Computed values

When B_i^{0} in hexagonal AgZn5 (P-62m) (36-atom cell) is calculated with OFR2, the electronic density of states near the Fermi level (within about 0.4 eV) is 0.221 states/eV per atom.